Computed values

TiSi$_3$O$_8$ (Immm) was studied in DFT (PBEsol), where its cell volume V equals 204.2 Å³ and its number of formula units Z equals 2.